{"formula": "UPS", "sg": "P4/nmm", "xc": "r2SCAN meta-GGA", "elongation of the equilibrium shape": 1, "flatness of the equilibrium shape": 1.86, "mean surface energy of the equilibrium shape [J/m²]": 0.68, "formation energy of a 5 nm particle [eV per atom]": -1.356}